* CdAlAsSe (space group R3m): HSE06 with spin-orbit coupling where it matters, at 300 K density-of-states mass of the holes in HSE06 0.47 mₑ
* monoclinic InSSe (space group P2$_1$/c): HSE06 hybrid DFT density-of-states mass of the holes in HSE06 2.40 mₑ, complexity factor of the holes in HSE06 3.3, hole mass in HSE06, in the lightest direction 0.44 mₑ, hole mass in HSE06, in the heaviest direction 4.52 mₑ, least vertical distance from the holes' band to the next, near its edge, in HSE06 0.06 eV, assured complexity factor of the holes in HSE06 3.3
* orthorhombic AlCuSSe (space group I2$_1$2$_1$2$_1$): HSE06 with spin-orbit coupling where it matters, at 300 K density-of-states mass of the holes in HSE06 1.15 mₑ
* Cu2InGaTe4 (space group I-4): HSE06 with spin-orbit coupling where it matters, at 300 K density-of-states mass of the holes in HSE06 0.60 mₑ